First-principles data

At the rVV10 level, CH7Ga3O (P-1) (remark: doubtful) shows an a of 6.473 angstrom.

At the r2SCAN meta-GGA level, B(C) (site 2 of 2) in RbKPdC2 (P3m1, #156) (1 of 12 replaced) shows an a of 5.286 angstrom, a c-axis lattice parameter of 5.292 angstrom, a mean distance between the dopant and the closest atom of 1.405 angstrom and a volumetric strain based on volume per atom of 1.528 %.

According to r2SCAN+rVV10, Rh(Bi) (site 2 of 2) in GeBi4Te7 (P-3m1, #164) (1 of 16 replaced) has an a of 4.335 angstrom, a c-axis lattice parameter of 24.27 angstrom, an average distance from the impurity site to the 6 nearest atoms of 2.740 angstrom and a volumetric strain based on volume per atom of -1.699 %.

When YScO3 (perovskite, Pnma) at ambient pressure is measured, the density is 4.931 g/cm³ (from unit-cell volume). At the r2SCAN meta-GGA level, yttrium scandate (Imma, #74) (under 15 GPa) shows an a of 5.435 angstrom, a b-axis length of 7.819 angstrom, a c-axis lattice parameter of 5.444 angstrom, a density of 5.222 g/cm^3, a nearest-neighbor distance averaged over all atoms of 2.056 angstrom and a minimum first-shell distance around Sc of 2.012 angstrom.

At the r2SCAN meta-GGA level, Ba2Ag5LaSe5S (Cm, #8) ((010)-plane biaxial strain: +0.5%) shows an a of 14.49 angstrom, a b-axis length of 4.380 angstrom, a c-axis lattice parameter of 11.64 angstrom, a density of 6.217 g/cm^3, a nearest-neighbor distance averaged over all atoms of 2.744 angstrom and a minimum first-shell distance around Ba of 3.297 angstrom.

At the r2SCAN meta-GGA level, Ga5AlP2Sb4 (P1, #1) shows an a of 5.906 angstrom, a b-axis length of 5.920 angstrom and a c-axis lattice parameter of 9.301 angstrom.

When Pb4Ga4GeS12 (P-421c) is measured, a = 12.673, c = 6.128 Å (tetragonal). At the HSE06+D3 level, Pb4Ga4GeS12 (P-42_1c, #114) shows an a of 12.555 angstrom and a c-axis lattice parameter of 5.999 angstrom.

In experiments on YRu4Sn6 (I-42m), a = 6.84, c = 9.786 Å. According to r2SCAN meta-GGA, YRu4Sn6 (I-42m, #121) has an a of 6.872 angstrom, a c-axis lattice parameter of 9.812 angstrom, a density of 8.639 g/cm^3 and a nearest-neighbor distance averaged over all atoms of 2.656 angstrom.

At the r2SCAN meta-GGA level, Mg(Ga) in IGZO (R3m, #160) (1 of 4 replaced) shows an a of 3.316 angstrom, a c-axis lattice parameter of 25.75 angstrom, an average distance from the impurity site to the 5 nearest atoms of 2.009 angstrom and a volumetric strain based on volume per atom of 0.270 %.

At the r2SCAN meta-GGA level, InGa6P7 (R3m, #160) shows an a of 3.897 angstrom, a c-axis lattice parameter of 67.03 angstrom, a density of 4.237 g/cm^3 and a nearest-neighbor distance averaged over all atoms of 2.368 angstrom.

At the r2SCAN+D3(BJ) level, VSn2Se6 (C2/m, #12) (+3% axial strain in the [010] direction) shows an a of 19.65 angstrom, a b-axis length of 3.816 angstrom, a c-axis lattice parameter of 5.858 angstrom, a density of 5.764 g/cm^3, a nearest-neighbor distance averaged over all atoms of 2.618 angstrom and a minimum first-shell distance around V of 2.530 angstrom.

According to r2SCAN meta-GGA, Ni(Ag) in AuAg2In (I4/mmm, #139) (1 of 18 replaced) has an a of 4.112 angstrom, a c-axis lattice parameter of 8.575 angstrom, an average distance from the impurity site to the 12 nearest atoms of 2.885 angstrom and a volumetric strain based on volume per atom of -1.168 %.